r2SCAN meta-GGA gives Mn4ZnAlC2 in P-6m2 a unit-cell volume of 91.20 Å³ and a number of atoms in the cell of 8.
r2SCAN meta-GGA predicts that Zr3Ag in Pm-3m has a cell volume V (4 atoms) of 85.10 Å³.
DFT (PBEsol) predicts that Hg4Cd3Se2Te5 in R3m has a unit-cell volume (hexagonal axes, Z = 3) of 1371 Å³.
DFT (PBEsol) predicts that SnSiO4 in F-43m has a cell volume of 537.8 Å³ and a number of formula units Z of 4.
MACE-MPA-0 (machine-learned potential) gives Cd2SSe in R3m a cell volume V (hexagonal axes) of 338.5 Å³ and a number of formula units Z of 3.
MACE-MPA-0 (machine-learned potential) predicts that Cu2CdSnSeTe3 in P1 has a volume of the unit cell (16 atoms) of 476.1 Å³.
PET-OMAD-S (machine-learned potential) gives TaAu4 in I4/mmm a unit cell volume (10 atoms) of 169.6 Å³.
r2SCAN meta-GGA gives CoPdSi4 in R-3m a cell volume V (hexagonal axes) of 252.7 Å³, a number of atoms in the cell of 18 and a volume per atom of 14.04 Å³.
DFT (PBEsol) gives TbCuSb2 in P4/nmm a conventional cell volume (8 atoms) of 174.7 Å³ and a volume per atom of 21.83 Å³.
HISS predicts that WNi2 in Immm has a unit-cell volume (Z = 2) of 71.12 Å³.
HSE06 hybrid DFT predicts that strontium fluoride (SrF2) in P42/mnm has a cell volume V of 117.5 Å³ and a number of atoms in the cell of 6.
r2SCAN meta-GGA predicts that ordered Mg1.5Zn0.25Cd0.25CoSi in Cm has a unit cell volume (32 atoms) of 485.7 Å³ and a volume per atom of 15.18 Å³.
HSE06 hybrid DFT gives CaPb3 in Pm-3m a unit cell volume (4 atoms) of 118.8 Å³ and a volume per atom of 29.70 Å³.
SevenNet-l3i5 (machine-learned potential) predicts that Ti2VCN2 in I4mm has a unit cell volume of 114.2 Å³ and a number of formula units Z of 2.
MACE-MPA-0 (machine-learned potential) gives Cu2InAlO5 in P63/mmc a volume of the conventional unit cell (18 atoms) of 209.1 Å³ and a volume per atom of 11.62 Å³.
MACE-MPA-0+D3(BJ) (machine-learned potential) predicts that alpha-sodium disulfide in P-62m has a cell volume (12 atoms) of 264.0 Å³.
DFT (PBEsol) predicts that Hg5Pb in Pmmn has a unit cell volume (12 atoms) of 294.0 Å³ and a volume per atom of 24.50 Å³.
r2SCAN+rVV10 predicts that Li2Sn5Cl12 in C2/m has a conventional cell volume (Z = 2) of 1010 Å³.
MACE-MPA-0 (machine-learned potential) gives Hf2RuTiO8 in Cmmm a conventional cell volume (24 atoms) of 284.7 Å³.
SOGGA gives Z phase (NbCrN) a unit-cell volume of 64.83 Å³, a number of atoms in the cell of 6 and a volume per atom of 10.81 Å³.
r2SCAN meta-GGA predicts that lithium arsenate (Li3AsO4) in P-43n has a volume of the unit cell (16 atoms) of 163.3 Å³.
r2SCAN meta-GGA predicts that Cs2K2IrO4 in C2/m has a cell volume of 391.0 Å³ and a number of formula units Z of 2.
WC predicts that SrInP in P3m1 has a cell volume of 83.68 Å³, a number of formula units Z of 1 and a volume per atom of 27.89 Å³.
r2SCAN meta-GGA predicts that Y4NiRh in C2/c has a conventional cell volume of 598.8 Å³, a number of atoms in the cell of 24 and a volume per atom of 24.95 Å³.